Simulation summary

When monoclinic NiCa2TeO6 (space group P2_1/c) (transition: Néel) is calculated with HSE06 fit to orders, Monte Carlo, the antiferromagnetic ordering temperature T_N by HSE06 total-energy mapping is 6 K.